tetragonal Cs₂I₅NaTeZr [I4]; r2SCAN+rVV10; cell volume V: 835.0 Å³; number of formula units Z: 2; volume per atom: 41.75 Å³
vacancy-ordered double perovskite potassium hexachlorotitanate; r2SCAN+rVV10; cell volume V: 908.3 Å³; number of formula units Z: 4